Simulation summary

Compound	Symmetry	Theory	net magnetic moment (non-collinear calculation) [μB per formula unit]
monoclinic FeTlO2	P2_1	r²SCAN+rVV10, by a search for non-collinear orders	0.00